Computed values

crystal & space group & case & functional & remark & result \\
\hline
C$_{12}$H$_{11}$NO$_2$S & P-1, triclinic & - & r²SCAN+rVV10 & - & elastic constant (C44) 7.9 GPa; elastic constant (C55) 10.8 GPa; elastic constant (C66) 1.7 GPa; elastic constant (C14) 0.9 GPa; elastic constant (C15) 1.1 GPa; elastic constant (C16) 0.7 GPa \\
BaTi2O5 & Pnma & interstitial O & HSE06 & - & transition level above valence band (+2/+1) 0.96 eV; transition level below conduction band (+2/+1) 3.57 eV; transition level above valence band (+1/0) 1.16 eV; transition level below conduction band (+1/0) 3.37 eV; transition level above valence band (0/-2) 3.19 eV; transition level below conduction band (0/-2) 1.34 eV \\
Ag$_2$GeTeS$_2$ & Imm2, orthorhombic & F replacing Te (FTe), Δμ at the growth limit of lowest defect ΔH$_f$ & r²SCAN+rVV10 with HSE06 band edges & - & formation energy with Fermi level in mid gap 1.42 eV \\
Y$_2$Sc$_2$CBi$_2$ & I4/mmm, tetragonal & - & r2SCAN & metallic, and in good metals electrons carry most of the heat & bulk over shear modulus 1.77; longitudinal sound speed 4.32 km/s; transverse sound speed 2.45 km/s; mean sound speed 2.73 km/s; Debye temperature 283 K; minimum lattice thermal conductivity 0.62 W/(m K) \\
Li$_3$UN$_3$ & Pm-3m, cubic & - & HSE06 & - & calculated least direct gap 0.98 eV; calculated band gap with spin-orbit coupling 0.98 eV; density 6.17 g/cm³; energy above competing phases -91 meV/atom \\
Cd$_3$Zn$_2$Se$_3$Te$_2$ & Cm, monoclinic & - & PBEsol & - & electron effective mass 0.06 electron masses \\
C$_{15}$H$_{17}$N$_3$O$_2$ & P-1, triclinic & - & r²SCAN+rVV10 & - & electrons per atom (filled shells, C 2p) 2.7; band centre from the valence band top (filled shells, C 2p) -4.93 eV; electrons per atom (filled shells, H 1s) 0.7; band centre from the valence band top (filled shells, H 1s) -5.19 eV; electrons per atom (filled shells, O 2p) 4.7; band centre from the valence band top (filled shells, O 2p) -3.51 eV \\
CaY$_2$Te$_3$ & P-3m1, trigonal & - & r²SCAN+rVV10 & - & daylight through a 10 nm film 82 %; width of hyperbolic range 0.51 eV; mean interband ε2 from 800 to 2500 nm 12 \\
Fe$_{1.5}$Cu$_{1.5}$Sn & P6$_3$/mmc, hexagonal & statistically disordered mixed crystal & r2SCAN & - & mean nearest neighbour distances (Fe–Fe) 2.63 Å; mean nearest neighbour distances (Fe–Cu) 2.72 Å; mean nearest neighbour distances (Fe–Sn) 2.77 Å; mean nearest neighbour distances (Cu–Cu) 2.68 Å; mean nearest neighbour distances (Cu–Sn) 2.74 Å \\
Nb$_6$AuIn & P4/mmm, tetragonal & - & r2SCAN & - & shear modulus 54 GPa; Young's modulus 145 GPa \\
GaGeTe/WTe$_2$ van der Waals heterostructure & - & - & r²SCAN+rVV10 with HSE06 band edges & - & electron barrier from the lower sheet into the upper -0.127 eV \\
L-Mg$_2$NF & - & - & r²SCAN+D3(BJ) & - & formation energy -2.1 eV per atom \\
NaNd$_2$OsO$_6$ (001) & P2$_1$/c, monoclinic & top layer a half-occupied layer of Nd, then O, O, O, NaOs, O, O, O, 2 Nd and O, from the bulk band edges & r2SCAN & 4f levels left out & surface electron affinity 1.4 eV \\
β-MnSe & - & 300 K & r2SCAN & - & cubic forces at classical thermal displacements percent of harmonic 24; four phonon percent of heat carrying phonons scattering 30; tunnelling percent of conductivity 1 \\
K$_2$NaCrF$_6$ & Fm-3m, cubic & - & HSE06 & - & sizes of the largest moments within atomic spheres (Cr) 2.42 μB \\
Li$_3$PaV$_2$S$_6$ & C2/m, monoclinic & - & r2SCAN & - & formation energy -1.6 eV per atom \\
La$_2$ScIr$_4$Si$_3$ & P-4m2, tetragonal & - & r2SCAN & - & absorption of a small sphere in water (400 to 700 nm) 11 μm²/μm³; absorption of a small sphere in water (700 to 1350 nm) 6.5 μm²/μm³ \\
Sr3GaN3 & P63/m & interstitial Ga & HSE06 & further charges may be stable & transition level above valence band (+3/+1) 0.30 eV; transition level below conduction band (+3/+1) 1.12 eV; transition level above valence band (+1/0) 1.41 eV; transition level below conduction band (+1/0) 0.02 eV \\
BaSrAuSb & F-43m, cubic & - & r²SCAN with spin–orbit coupling & The undoped crystal's own electrons and holes change the coefficient by 10 μV/K or more up to 10¹⁹ per cm³ at 900 K, and the second set's often at heavier doping and lower temperature too. Those values hang on the gap, and on giving electrons and holes the same relaxation time. r2SCAN usually makes a gap too narrow. HSE06 gives these bands a gap of 0.85 eV & undoped Seebeck coefficient (600 K) -140 μV/K; undoped Seebeck coefficient (900 K) -56 μV/K \\
KAgMgSeS & P-1, triclinic & - & PET-MAD-S 1.6 (machine-learned potential) & - & lowest optical phonon at the zone centre (negative if imaginary) 33.83 cm⁻¹ \\
Mg$_5$Au$_6$ & Immm, orthorhombic & - & r2SCAN & - & mean Bader basin volume (Mg) 5.7 Å³; mean Bader basin volume (Au) 28.5 Å³ \\
perovskite CaMnO$_3$ & Pnma, orthorhombic & - & r²SCAN+U & - & field gradient Vzz (Ca) -2.11 ×10²¹ V/m²; field gradient's asymmetry (Ca) 0.81; quadrupole coupling size (Ca) 2.08 MHz; highest NQR line (Ca) 0.416 MHz; field gradient Vzz (Mn) -0.35 ×10²¹ V/m²; field gradient's asymmetry (Mn) 0.55 \\
MgAlCrO4 & Imma & at 600 K & r²SCAN+U & - & cubic forces at classical thermal displacements percent of harmonic 19; four phonon percent of heat carrying phonons scattering 5; tunnelling percent of conductivity 4 \\
SrLi$_2$GeS$_2$Se$_2$ & C2, monoclinic & biaxial ε$_∥$ = +1%, (001) plane & HSE06 & - & calculated band gap 2.6 eV \\
NaNd3GeS7 & P63 & - & r2SCAN & - & elastic constant (C11) 112 GPa; elastic constant (C12) 37.5 GPa; elastic constant (C13) 52.4 GPa; elastic constant (C33) 98.1 GPa; elastic constant (C44) 42.3 GPa \\
CsCl-type GdAl & Pm-3m & - & r2SCAN & metallic, and in good metals electrons carry most of the heat & bulk over shear modulus 1.79; longitudinal sound speed 4.14 km/s; transverse sound speed 2.34 km/s; mean sound speed 2.61 km/s; Debye temperature 269 K; minimum lattice thermal conductivity 0.59 W/(m K) \\
BaBiAlO$_4$ & P2$_1$/m, monoclinic & - & r2SCAN & - & strongest infrared line 679 cm-1; strongest infrared line's intensity 884 km/mol; total infrared intensity 4303 km/mol; highest polar longitudinal frequency 827 cm-1 \\
MnPt$_2$Zn & P4/mmm, tetragonal & - & r2SCAN & - & sizes of spin moments (with spin-orbit coupling, Mn) 4.06 μB \\
KMgZnBO3Br2 & R3 & - & PBEsol & - & calculated band gap 4.2 eV \\
tetragonal SrTiO$_3$ & - & +1.2% shear deformation between [110] and [001] & PET-MAD-S 1.6 (machine-learned potential) & - & lowest optical phonon at the zone centre (negative if imaginary) -87.89 cm⁻¹ \\
WRu5Ga4 & P4/mmm & 99Ru Mössbauer spectrum & r2SCAN & - & mean isomer shift against Ru metal -0.47 mm/s \\
HfTiNbSn (110) & P4mm, tetragonal & film 7.4 angstroms in thickness & r²SCAN+SOC & - & density of states within about 0.2 eV of the Fermi level 0.901 states/eV per atom \\